Simulation summary

At the DFT-PBE level, ilmenite-type LiAsO3 (space group R-3) shows a total magnetic moment per formula unit of 0.00 μB.

At the DFT-PBE level, Rb₂CaXeO₆ (space group Fm3̄m, no. 225) shows a total magnetic moment per formula unit of 0.00 μB.

At the DFT (r2SCAN) level, BaSbClF6 (space group R3m) shows a total magnetic moment per formula unit of 0.00 μB.

At the DFT (r2SCAN) level, ZnRuO₄ (space group Cmmm, no. 65) shows a total magnetic moment per formula unit of 0.00 μB.

At the DFT-PBE level, MnFeCo3Ni3 (space group R-3m) (remark: another spin order may be lower) shows a total magnetic moment per formula unit of 11.18 μB.

At the DFT-PBEsol level, Ca₂CoNiO₂ (space group I4̄2m, no. 121) (remark: another spin order may be lower) shows a total magnetic moment per formula unit of 1.03 μB.

According to rVV10, MnCo₂In₃ (space group P4/mmm, no. 123) (remark: another spin order may be lower) has a total magnetic moment per formula unit of 4.00 μB.

At the AM05 level, Sb₂V₂P₃Cl₃ (space group Pmm2, no. 25) (remark: another spin order may be lower) shows a total magnetic moment per formula unit of 3.88 μB.